Within r2SCAN+U, orthorhombic Hg$_2$Co$_2$O$_2$(SO$_4$)$_2$·H$_2$O [Pbcm] is found to have a T$_N$ of 8.6 K, a mean-field transition temperature T$_{MF}$ of 13 K, a Weiss temperature θ$_W$ of -12 K, a magnon bandwidth W of 2.5 meV, a maximum spin wave speed c$_{max}$ of 1.1 km/s and a min. magnon speed of 0.75 km/s.
Within r²SCAN, monoclinic Ba$_3$Gd$_2$MoO$_9$ [C2/c] is found to have a T$_N$ of 0.81 K, a mean-field transition temperature T$_{MF}$ of 1.4 K, a Weiss temperature θ$_W$ of -0.75 K, a magnon bandwidth W of 0.12 meV, a maximum spin wave speed c$_{max}$ of 0.040 km/s and a min. magnon speed of 0.02 km/s.
RbLiMnTe2 [I-4m2] was studied in r²SCAN, where its T$_N$ equals 124 K, its mean-field transition temperature T$_{MF}$ equals 295 K, its Weiss temperature θ$_W$ equals -285 K, its magnon bandwidth W equals 33 meV and its maximum spin wave speed c$_{max}$ equals 15 km/s.
tetragonal H$_8$N$_2$O$_8$P$_2$V [P4bm] was studied in r2SCAN+U+rVV10, where its T$_N$ equals 1.1 K, its mean-field transition temperature T$_{MF}$ equals 2.6 K, its Weiss temperature θ$_W$ equals -3.2 K, its magnon bandwidth W equals 1.3 meV, its maximum spin wave speed c$_{max}$ equals 0.85 km/s and its min. magnon speed equals 0.06 km/s.
CsNaFe2I8 [P-3] was studied in r2SCAN+U+rVV10, where its T$_N$ equals 7.5 K, its mean-field transition temperature T$_{MF}$ equals 27 K, its Weiss temperature θ$_W$ equals -80 K, its magnon bandwidth W equals 4.7 meV and its maximum spin wave speed c$_{max}$ equals 1.8 km/s.
monoclinic MoO$_{11}$P$_3$Pb$_2$ [P2$_1$/c] was studied in r2SCAN+U, where its T$_N$ equals 5.4 K, its mean-field transition temperature T$_{MF}$ equals 9.0 K, its Weiss temperature θ$_W$ equals 0.93 K, its magnon bandwidth W equals 2.3 meV, its maximum spin wave speed c$_{max}$ equals 0.67 km/s and its min. magnon speed equals 0.31 km/s.
Within r²SCAN, tetragonal Cs$_4$IrO$_5$ [I4] is found to have a T$_N$ of 6.4 K, a mean-field transition temperature T$_{MF}$ of 9.3 K, a Weiss temperature θ$_W$ of -17 K, a magnon bandwidth W of 1.9 meV, a maximum spin wave speed c$_{max}$ of 1.3 km/s and a min. magnon speed of 0.68 km/s.
V2CSb [R-3m] was studied in r²SCAN (remark: The state that began with all its spins parallel has lost its moments, and lies 23 meV per spin above this order in r2SCAN, which is far less than parallel spins do in the model. So its spins don't follow the model, and none of these values can be relied on), where its T$_N$ equals 423 K, its mean-field transition temperature T$_{MF}$ equals 527 K, its Weiss temperature θ$_W$ equals -333 K, its magnon bandwidth W equals 363 meV and its maximum spin wave speed c$_{max}$ equals 110 km/s.
tetragonal AsO$_4$Ru [I4$_1$md] was studied in r²SCAN, where its T$_N$ equals 41 K, its mean-field transition temperature T$_{MF}$ equals 75 K, its Weiss temperature θ$_W$ equals -98 K, its magnon bandwidth W equals 47 meV and its maximum spin wave speed c$_{max}$ equals 16 km/s.
monoclinic Br$_6$MnSr$_2$ [P2$_1$/c] was studied in r2SCAN+U+rVV10, where its T$_N$ equals 1.3 K, its mean-field transition temperature T$_{MF}$ equals 2.3 K and its Weiss temperature θ$_W$ equals -4.0 K.
Within r2SCAN+U, Li4Y3VO8 [C2] is found to have a T$_N$ of 2.6 K, a mean-field transition temperature T$_{MF}$ of 5.5 K and a Weiss temperature θ$_W$ of -4.2 K.
monoclinic Fe$_2$Sc$_3$Zr$_2$ [C2/m] was studied in r²SCAN, where its T$_N$ equals 484 K, its mean-field transition temperature T$_{MF}$ equals 666 K, its magnon bandwidth W equals 231 meV and its maximum spin wave speed c$_{max}$ equals 62 km/s.
Within r2SCAN+U, orthorhombic AsLiNiO$_4$ [Pnma] is found to have a T$_N$ of 32 K, a mean-field transition temperature T$_{MF}$ of 48 K, a Weiss temperature θ$_W$ of -60 K, a magnon bandwidth W of 15 meV, a maximum spin wave speed c$_{max}$ of 5.3 km/s and a min. magnon speed of 3.5 km/s.
monoclinic CoLaZn [C2/m] was studied in r²SCAN, where its T$_N$ equals 392 K, its mean-field transition temperature T$_{MF}$ equals 881 K, its Weiss temperature θ$_W$ equals 748 K, its magnon bandwidth W equals 922 meV and its maximum spin wave speed c$_{max}$ equals 56 km/s.
tetragonal Ir$_4$Mg$_3$V [P4/mmm] was studied in r²SCAN, where its T$_N$ equals 110 K, its mean-field transition temperature T$_{MF}$ equals 186 K, its Weiss temperature θ$_W$ equals 186 K and its magnon bandwidth W equals 266 meV.
monoclinic CFeNa$_2$O$_7$S [P2$_1$/m] was studied in r2SCAN+U, where its T$_N$ equals 3.0 K, its mean-field transition temperature T$_{MF}$ equals 9.5 K, its Weiss temperature θ$_W$ equals -10 K and its magnon bandwidth W equals 1.3 meV.
FeSe2O5 [C2/c] was studied in r2SCAN+U, where its T$_N$ equals 8.1 K, its mean-field transition temperature T$_{MF}$ equals 13 K, its Weiss temperature θ$_W$ equals -9.1 K, its magnon bandwidth W equals 1.9 meV, its maximum spin wave speed c$_{max}$ equals 1.1 km/s and its min. magnon speed equals 0.17 km/s.
cubic CrH$_6$LiNa$_2$ [Fm$\bar{3}$m] was studied in r²SCAN, where its T$_N$ equals 4.6 K, its mean-field transition temperature T$_{MF}$ equals 13 K, its Weiss temperature θ$_W$ equals -48 K, its magnon bandwidth W equals 3.1 meV and its maximum spin wave speed c$_{max}$ equals 1.5 km/s.